double perovskite Sr₂NiReO₆ by r2SCAN+U -> ρλ along the worst axis 52.8 ×10⁻¹⁶ Ω m², degree of spin polarization of the current 100 %
MnV2O5 in Cmcm, temperature: 300 by r2SCAN -> four-phonon contribution to the total scattering rate of heat-carrying phonons at 300 K (BTE, r2SCAN) 23.1 %, phonon MFP at 50% of cumulative κL at 300 K from the Boltzmann transport equation with r2SCAN 10.7 nm
Zr4NbGa3 in I4/mcm, (101) surface, 9.4 Å film by PBEsol -> calculated bandgap energy 0.0 eV
a-B₄₈C₃₇H₁₅ (at.%, ρ = 2.484 g/cm³) by r2SCAN+rVV10 (remark: a learned potential made the glass; the glass is under strong stress; this method failed its lab check; its conductivities tend to be low) -> thermal conductivity (Allen-Feldman, 300 K) 1.68 W m⁻¹ K⁻¹, 300 K thermal diffusivity 0.674 mm²/s
CdZnTe2 in I-42d by r2SCAN+rVV10 -> calculated minimum vertical gap between the valence and conduction bands 1.45 eV, bandgap calculated with spin–orbit coupling (SOC) 1.19 eV
α-SnSe in Pnma, at 300 K by r2SCAN+rVV10 -> median phonon mean free path for heat conduction 14 nm, median group speed of heat-conducting phonon modes 1.4 km s⁻¹, median τ of heat-carrying phonons 9.6 ps
Co2NiAl in P4/mmm, at 6 GPa by BEEF-vdW (remark: without LO-TO splitting) -> highest optical phonon frequency at Γ 360 cm-1
monoclinic BaAlNbO₅ in C2/c, no. 15, negative charge carriers (e⁻) by r2SCAN with spin–orbit coupling -> Seebeck coefficient at 300 K and a carrier concentration of 1e+18 cm⁻³ -718 uV/K, Seebeck coefficient at 300 K and a carrier concentration of 1e+19 cm⁻³ -519 uV/K, Seebeck coefficient at 300 K and a carrier concentration of 1e+20 cm⁻³ -322 uV/K, Seebeck coefficient at 300 K and a carrier concentration of 1e+21 cm⁻³ -128 uV/K
orthorhombic AlO(NO₃) in Pca2₁, no. 29 by r2SCAN+rVV10 -> volume per atom 11 Å3/atom
monoclinic EuYbI₄ in P2/m, no. 10 by r2SCAN+rVV10 -> size of the spin moment per europium atom with spin-orbit interaction included 6.90 μB, total ms (with SOC) 6.99 μB per formula unit
tetragonal Y₂NiZn in P4/mmm, no. 123 by rMS-RPBEl -> volume per atom 21 Å3/atom
triclinic ZnScGaSe₃Te in P1, no. 1 by r2SCAN -> electron effective mass m* 0.73 m_0